Compound & Symmetry & Case & Functional & Remark & Result \\
\hline
Ru$_2$Ge$_3$ & P-4c2, #116 & electron carriers & r²SCAN + SOC & The undoped crystal's own electrons and holes change the coefficient by 10 μV/K or more up to 10¹⁹ per cm³ at 600 K and up to 10²⁰ at 900 K, and the second set's often at heavier doping and lower temperature too. Those values, of which some even have their sign reversed, hang on the gap, and on giving electrons and holes the same relaxation time. HSE06 gives these bands a gap of 0.78 eV & Seebeck coefficient at 600 K (doping 1e+18 per cm³) 174 μV/K; Seebeck coefficient at 600 K (doping 1e+19 per cm³) -473 μV/K; Seebeck coefficient at 600 K (doping 1e+20 per cm³) -359 μV/K; Seebeck coefficient at 600 K (doping 1e+21 per cm³) -173 μV/K \\
(100)-oriented GdMoO$_4$Cl surface & C2/m, #12 & top layer O, then Cl and Mo & r²SCAN & - & moment within spheres of topmost atoms (Gd) 6.88 μB \\
SnO(001)/CaF$_2$(110) stack & - & - & r²SCAN+rVV10 with HSE06 band edges & - & valence offset (film less substrate) 4.38 eV; conduction offset (film less substrate) -4.87 eV \\
MgCN$_2$ (magnesium cyanamide) & P6$_3$/mmc, #194 & Cu interstitial defect (Cu$_\text{i}$) & HSE & - & transition level above valence band (+1/-1) 3.71 eV; transition level below conduction band (+1/-1) 1.26 eV \\
Ti$_9$GaAl$_2$ & P4/mmm, #123 & - & r²SCAN & - & states at the Fermi level per eV per atom of its element (Ti 3d) 1.00; states at the Fermi level per eV per atom of its element (Ga 4s) 0.014; states at the Fermi level per eV per atom of its element (Ga 4p) 0.18; states at the Fermi level per eV per atom of its element (Al 3p) 0.16 \\
SbIn3Se6 & P21/m & - & GGA-PBEsol & - & volume 26 Å³ per atom \\
InAl$_2$B$_2$As$_5$ & R3m, #160 & +2.25% [11-20]/[0001] shear strain & r²SCAN & - & lowest optical phonon at the zone centre (negative if imaginary) 39.72 cm⁻¹ \\
double perovskite Ba$_2$SmSbO$_6$ & - & - & r²SCAN shifted to the HSE06 gap & - & onset of direct absorption at 10 per μm 6.69 eV; direct absorption at 589 nm 0.00 per μm; efficiency of an ideal solar cell 0.5 μm thick by direct absorption 0.0 % \\
KCoI3 & P63/mmc & - & HSE & - & sizes of the largest moments within atomic spheres (Co) 2.63 μB \\
Zr$_4$HfTaMo$_2$C$_8$ & C2/m, #12 & (001) plane strained biaxially by +1% & r²SCAN & - & density of states within about 0.4 eV of the Fermi level 0.335 states/eV per atom; energy relative to the unstrained cell 4.082 meV/atom; mean in-plane stress, positive in tension 5.496 GPa \\
In2TeSe4 & I4/m & - & r²SCAN+rVV10 & - & nearest neighbours (In–Se) 2.62 Å; nearest neighbours (Te–Se) 2.84 Å \\
CaLa$_2$Te$_4$ & I-42d, #122 & - & r²SCAN + SOC & - & undoped Seebeck coefficient (600 K) 192 μV/K; undoped Seebeck coefficient (900 K) 136 μV/K \\